Simulation summary

| Crystal | Symmetry | Method | Result | experiment |
|---|---|---|---|---|
| IrLaSi3 | I4mm, tetragonal | revPBE | computed band gap 0.00 eV | band gap = 0 eV (a metal, no gap) |
| Li2Si2O5 | Ccc2, orthorhombic | r2SCAN | electronic permittivity 2.42 | - |